Computed values

At the DFT (r2SCAN) level, P_Si at the graded SiO2/Si(001) interface (1.69 x 10^14 cm^-2) (remark: includes band bending; an idealized interface; this method failed its lab check) shows a dopant-induced potential step at the SiO2/Si interface (positive when SiO2 bands rise relative to Si) of -0.58 eV.
According to DFT (r2SCAN), Sc2PtCuAl4 (space group Amm2) has an imaginary dielectric function ε2 (interband only) at 0.5 eV of 28, an imaginary dielectric function ε2 (interband only) at 0.75 eV of 27, an imaginary dielectric function ε2 (interband only) at 1 eV of 32, an imaginary dielectric function ε2 (interband only) at 1.25 eV of 36, an imaginary dielectric function ε2 (interband only) at 1.5 eV of 33 and an imaginary dielectric function ε2 (interband only) at 2 eV of 22.
At the hybrid DFT (HSE06) level, Cs2Li2HfS4 (space group C222) shows a me* of 0.84 mₑ.
At the r²SCAN+U level, MgV3O8 (space group P21/c) shows an opposite-spin valence band edge below the VBM of 1.38 eV and a CBM offset between the two spin channels of 0.06 eV.
At the r²SCAN+rVV10 level, MnHfSe4 (space group P2/m) shows a phonon band center of 148 1/cm, a Debye temperature ΘD based on the mean phonon frequency ⟨ω⟩ of 284 K, a widest phononic band gap of 0 1/cm, a zero-point vibrational energy of 27.6 meV/atom and a mass-specific isochoric heat capacity at 298 K of 0.259 J/(g K).
According to a dielectric-dependent hybrid with spin–orbit coupling, a SrHf0.5Ge0.5O3/SrSnO3 heterostructure (substrate: SrHf0.5Ge0.5O3(001)) has a valence-band edge of SrHf0.5Ge0.5O3 above that of SrSnO3 of 0.358 eV, a calculated Eg(SrHf0.5Ge0.5O3) of 7.165 eV and a calculated Eg(SrSnO3) of 4.581 eV.
At the r²SCAN+rVV10 level, P63/mmc CuScO2(11-20) on Fd-3m Ge(100) shows an ideal work of separation of 0.94 J m-2, a shortest nearest-neighbour distance across the interface of 1.87 Å and an interface dipole (ID) of -1.44 eV.
At the r²SCAN+U level, NiRuF6 (01-12) (space group R-3) (top layer a half-occupied layer of F, then 2 F, NiRu, 2 F, 2 F and 2 F) shows an outward displacement of the outermost F atoms relative to the slab centre of 0.00 Å.
According to PET-OMat-S (machine-learned potential), BaCo2Si2 (space group I4/mmm) has a bulk modulus B of 75 GPa.
According to DFT (r2SCAN), V3W2Mo (space group P-3m1) has a theoretical density of 11.87 g cm⁻³, a decomposition energy (negative if stable) of 8 meV/atom, a cohesive energy of 6.03 eV/atom and a D(EF) of 0.80 per eV per atom.
According to r²SCAN+rVV10, KAuH2Cl8 (space group P-1) has an energy above the convex hull of 33 meV/atom, a cohesive energy of 2.45 eV/atom, a theoretical density of 2.99 g cm⁻³ and a ΔHf (incl. SOC) of -0.800 eV/atom.
At the r²SCAN+rVV10 level, LaBi2Sb2 (space group Cmcm) shows a R(450 nm) of 58 %, a R(550 nm) of 59 %, a R(633 nm) of 61 % and a R(650 nm) of 61 %.
According to hybrid DFT (HSE06), hexagonal diamond Si (space group P63/mmc) (ε_[0001] = -0.5%, uniaxial) has a calculated lowest direct bandgap of 1.669 eV. Experimentally, unstrained Si (diamond, Fd-3m) has a smallest direct gap of 3.4 eV (approximate).
According to DFT (r2SCAN), Hf4TiC5 (space group I4/m) has an electric field gradient Vzz at Hf of 2.12 ×10²¹ V/m², an asymmetry parameter η of the Hf EFG tensor of 0.05, a Hf quadrupolar coupling magnitude of 173 MHz, a highest Hf NQR frequency of 37.0 MHz, an electric field gradient Vzz at Ti of 1.34 ×10²¹ V/m² and an asymmetry parameter η of the Ti EFG tensor of 0.00.
According to DFT (PBEsol), a Bi dopant on a Sn site (BiSn) in SnTiO3 (space group Pm) (1 of 6 replaced) (remark: doubtful) has a substitution energy E_sub of 0.95 eV.
At the r²SCAN+rVV10 shifted to the HSE06 gap level, C16H14Ag4I5N (space group Pc) shows a long-wavelength index of refraction of 2.04, a clamped-ion dielectric permittivity ε(∞) of 4.17, a RI at 589 nm of 2.16, a double refraction at long wavelengths of 0.087, an optical birefringence at 589 nm of 0.125 and a photon energy at which the direct absorption coefficient reaches 1 μm⁻¹ of 2.27 eV.
According to r²SCAN+rVV10, P63/mmc Hf(0001) on Pnma Cr3C2(001) has an ideal work of separation of 4.63 J m-2, a shortest nearest-neighbour distance across the interface of 2.40 Å and a V_CPD of -0.134 eV.
At the DFT (r2SCAN) level, Sr3Ni4P4 (space group Immm) shows a heat of formation of -0.87 eV/atom.
According to r²SCAN+rVV10, tin gallium tungsten oxide glass (Ga/(Sn+Ga+W) = 0.26, W/(Sn+Ga+W) = 0.12) (remark: a learned potential made the glass) has an electronic dielectric constant of 4.03 and an ε_static of 13.6.
According to DFT (r2SCAN), tugtupite (Na4BeAlSi4O12Cl) has a dE_g/dP of 62.1 meV/GPa, a calculated band gap volume deformation potential of -3.85 eV, a calculated aV (lowest direct gap) of -3.60 eV and an incompressibility K of 61.9 GPa. In the lab, it shows a bulk modulus of 62 GPa (tugtupite).
According to DFT (r2SCAN), the Mössbauer hyperfine parameters of 193Ir in Ru3Ir (space group Pmmn) has an Ir Mössbauer isomer shift with respect to iridium metal of 1.09 mm/s.
At the r²SCAN+rVV10 level, SiYAlON glass (28.2 at.% Si, 9.7 at.% Y, 2.4 at.% Al, 29.8 at.% O and 29.8 at.% N) (remark: a learned potential made the glass) shows a mean Born effective charge of aluminum of 2.79 e, a mean Born effective charge of nitrogen of -2.37 e, a mean Born effective charge of oxygen of -2.04 e, a mean Born effective charge of silicon of 3.17 e and a mean Born effective charge of yttrium of 3.70 e.
At the DFT (r2SCAN) level, rhombohedral LaAlO3 (at 300 kelvin) shows a κL of 9.9 W/(m·K), a lattice thermal conductivity without isotope scattering of 9.9 W/(m·K), a lattice thermal conductivity κL for 100 nm grains of 8.5 W/(m·K), a lattice contribution to the thermal diffusivity of 3.5 mm²/s, a constant-volume heat capacity of 2.85 MJ/(m³ K) and a heat-capacity-weighted anharmonic linewidth (% of frequency) of 2.1. When it is measured, the thermal conductivity is 0.32 W/(cm K), or 32 W/(m K) (single crystal, substrate at superconducting YBCO bolometer operating temperature).
At the hybrid DFT (HSE06) level, Ag3AsS4 (space group Pmn21) (+4.5% shear strain between [100] and [010]) shows a calculated electronic band gap of 1.70 eV.
At the r²SCAN shifted to the HSE06 gap with spin–orbit coupling level, NaGe3SbTe5 (space group R3m) shows a calculated energy difference ΔE (absorption onset minus band gap) of 0.13 eV, a photon energy at which the direct absorption coefficient reaches 10 μm⁻¹ of 1.19 eV, a direct optical absorption coefficient α at λ = 589 nm of 99 per μm and a theoretical maximum power conversion efficiency of a 0.5 μm thick solar cell from direct absorption of 25.2 %.
According to r²SCAN+rVV10, In2TaCl6 (space group I4/mmm) has a hole effective mass in the ab plane of 1.4 mₑ.
At the DFT (r2SCAN) level, Ti3NbIn2 (space group Cmmm) shows a mean atomic volume of 18.4 A^3/atom.
According to r²SCAN+rVV10 with HSE06 band edges, the Se vacancy (VSe) in In2TeSe2 (space group I41md) has an unpaired-electron count n_unp at a net charge of +2 of 0.00, an unpaired-electron count n_unp at a net charge of 0 of 0.00, an unpaired-electron count n_unp at a net charge of -1 of 1 and an unpaired-electron count n_unp at a net charge of -2 of 0.00.
At the DFT (r2SCAN) level, the neutral Ba vacancy (VBa) in hexagonal BaAl2O4 (space group P63) (6c site (0.01, 0.5, 0.01), under Ba-rich conditions) shows a defect formation enthalpy ΔHf of 10.43 eV.
At the r²SCAN+rVV10 level, TiGeTe4 (space group Cmc21) shows a layer exfoliation energy of 22.98 meV/Å^2.
According to DFT (r2SCAN), SrWON2 (space group Pca21) (at 600 kelvin) has a frequency at 50% cumulative lattice thermal conductivity for 100 nm grains of 89 1/cm and a frequency at 90% cumulative lattice thermal conductivity for 100 nm grains of 453 1/cm.
At the DFT (r2SCAN) level, La5Pb3Sb (space group P63/mcm) shows a R(450 nm) of 42 %, a R(550 nm) of 48 %, a R(633 nm) of 47 % and a R(650 nm) of 46 %.